## Pd5HgSe in P4/mmm
r2SCAN results
resistivity times mean free path along worst axis: 26.9 ×10⁻¹⁶ Ω m²

## BGeNi4 in C2/c, no. 15
r2SCAN results
resistivity times mean free path along worst axis: 12.1 ×10⁻¹⁶ Ω m²

## LaMgPt2Ga in I-4m2
r2SCAN results
resistivity times mean free path along worst axis: 19.2 ×10⁻¹⁶ Ω m²

## La2Zr3Sn4 in P21/c
r2SCAN results
resistivity times mean free path along worst axis: 45.7 ×10⁻¹⁶ Ω m²
spin polarisation of current: 6 %

## CuGaLaNi in R3m, no. 160
r2SCAN results
resistivity times mean free path along worst axis: 27.6 ×10⁻¹⁶ Ω m²

## Ge4Pd4Pt5 in I4/m, no. 87
r2SCAN results
resistivity times mean free path along worst axis: 19.5 ×10⁻¹⁶ Ω m²

## EuSi in Cmcm
r2SCAN results
resistivity times mean free path along worst axis: 37.9 ×10⁻¹⁶ Ω m²
spin polarisation of current: 7 %

## Ca5Pt2Ge in I4/mcm
r2SCAN results
resistivity times mean free path along worst axis: 41.9 ×10⁻¹⁶ Ω m²

## HfTiC in Pmmn
r2SCAN results
resistivity times mean free path along worst axis: 33.4 ×10⁻¹⁶ Ω m²

## Ga4Zn3 in R-3, no. 148
r2SCAN results
resistivity times mean free path along worst axis: 9.22 ×10⁻¹⁶ Ω m²

## Hg2Th in P6_3/mmc, no. 194
r2SCAN results
resistivity times mean free path along worst axis: 77.4 ×10⁻¹⁶ Ω m²

## Cu2GaRu in P4/mmm, no. 123
r2SCAN results
resistivity times mean free path along worst axis: 14.7 ×10⁻¹⁶ Ω m²
spin polarisation of current: 31 %

## TaNiAu in C2/m
r2SCAN results
resistivity times mean free path along worst axis: 25.4 ×10⁻¹⁶ Ω m²

## EuZn2Sn2 in P4/nmm
r2SCAN results
resistivity times mean free path along worst axis: 255 ×10⁻¹⁶ Ω m²

## GaSn2Y in P4/mmm, no. 123
r2SCAN results
resistivity times mean free path along worst axis: 17.6 ×10⁻¹⁶ Ω m²

## CuIn3Ir2La3 in P-62m, no. 189
r2SCAN results
resistivity times mean free path along worst axis: 28.9 ×10⁻¹⁶ Ω m²

## Cu6Ge2La in P4/mmm, no. 123
r2SCAN results
resistivity times mean free path along worst axis: 13.6 ×10⁻¹⁶ Ω m²

## B2MoTa2 in P4/mbm, no. 127
r2SCAN results
resistivity times mean free path along worst axis: 29.2 ×10⁻¹⁶ Ω m²

## Pd2Sc4Zn in R-3m, no. 166
r2SCAN results
resistivity times mean free path along worst axis: 21.2 ×10⁻¹⁶ Ω m²

## Sr2InGeS5 in Cmc21
r2SCAN results
resistivity times mean free path along worst axis: 956 ×10⁻¹⁶ Ω m²

## Mg2Ir2Ge3 in C2/m
r2SCAN results
resistivity times mean free path along worst axis: 26.0 ×10⁻¹⁶ Ω m²

## D019 Mn3Sn
r2SCAN results
resistivity times mean free path along worst axis: 27.2 ×10⁻¹⁶ Ω m²

## SmZn2 in Imma, no. 74
r2SCAN results
resistivity times mean free path along worst axis: 16.6 ×10⁻¹⁶ Ω m²

## MnNbRh6 in P4/mmm, no. 123
r2SCAN results
resistivity times mean free path along worst axis: 11.3 ×10⁻¹⁶ Ω m²